| Formula | Symmetry | Case | Method | Remark | Result |
|---|---|---|---|---|---|
| Rb2PtF4 | P4/mmm | - | r2SCAN+SOC | - | Eg (r2SCAN+SOC) 2.49 eV |
| Y2PtSe | Cmcm | - | Boltzmann equation in r2SCAN | without scattering by electrons; metallic, and in good metals electrons carry most of the heat; the lattice part leaves out scattering by electrons, so may be too high | anisotropy factor κ_lat(max)/κ_lat(min) at T = 300 K from the BTE with the r2SCAN meta-GGA 2.33; smallest principal value of the lattice thermal conductivity tensor at 300 K from the Boltzmann transport equation with r²SCAN 2.33 W m-1 K-1; κl,avg (300 K, phonon BTE, r2SCAN) 4.30 W m-1 K-1 |
| CaF2-type NiSi2(110) on top of monoclinic Lu2WO6(001) | - | - | r2SCAN+rVV10 | this method failed a lab check: work of separation | work of separation W_sep 1.51 J/m^2 |
| Ba3Cu2Ag4 | C2/m | - | r²SCAN | - | barium 5d density of states at the Fermi energy per eV per barium atom 0.53; copper 3d density of states at the Fermi energy per eV per copper atom 0.043; silver 4d density of states at the Fermi energy per eV per silver atom 0.023 |
| CuN4O10 | P21/m | - | r2SCAN+U+rVV10 | - | average net Bader charge per Cu atom 1.32 e; average net Bader charge per N atom 0.91 e; average net Bader charge per O atom -0.50 e |
| Y2W3Si4 | P21/c | - | r²SCAN | - | shortest Si–Si distance 2.51 Å; nearest-neighbour W–Si distance 2.52 Å; nearest-neighbour Y–Si distance 2.80 Å |
| orthorhombic ZnGeN2 | Pna21 | Sb on the Ge site (Sb_Ge), chemical potential limit: equilibrium with host decomposition phases | r2SCAN with HSE06 band edges | further charges may be stable | energy of formation for net charge +1 with the electron chemical potential at the VBM 0.48 eV |
| Cr3V(PO4)6 | P1 | - | r2SCAN+U | - | number of electrons in occupied 3d states per Cr atom 3.9; VBM-referenced center of mass of the occupied Cr 3d partial DOS -3.59 eV; number of electrons in occupied 3d states per V atom 2.8; VBM-referenced center of mass of the occupied V 3d partial DOS -4.70 eV; number of electrons in occupied 3p states per P atom 1.0; VBM-referenced center of mass of the occupied P 3p partial DOS -5.56 eV |
| GdNiO2 | C2/m | - | r2SCAN+U | - | volumetric mass density 6.41 g/cm^3; energy relative to competing phases 297 meV/atom |
| Li2PdF6 | P42/mnm | hole-type charge carriers | HSE06+SOC | The holes are so heavy that they may hop rather than move in bands, which the calculation assumes | thermopower S with 1e+18 carriers/cm³ at 300 K 779 μV/K; thermopower S with 1e+19 carriers/cm³ at 300 K 580 μV/K; thermopower S with 1e+20 carriers/cm³ at 300 K 382 μV/K; thermopower S with 1e+21 carriers/cm³ at 300 K 186 μV/K |
| Mg3IrPd2 | P4/mmm | - | r²SCAN | - | formation enthalpy -0.61 eV atom⁻¹ |
| ScReRu2Si4 | P-1 | - | r²SCAN | - | total magnetic moment per atom 0.00 μ_B/atom |